Calculated properties

formula, symmetry, method, result
TlScO2, R-3m, r²SCAN, "unit-cell volume (hexagonal axes, Z = 3) 175.6 Å³"
InGaSe₂, #160, r²SCAN+D3(BJ), unit-cell volume (hexagonal axes) 322.7 Å³; number of formula units Z 3
W₂Mo₂GeSi₇, #6, PBEsol, unit-cell volume 162.6 Å³; number of atoms in the cell 12; volume per atom 13.55 Å³
L10 NiCu, P4/mmm, PBE, unit-cell volume (2 atoms) 22.71 Å³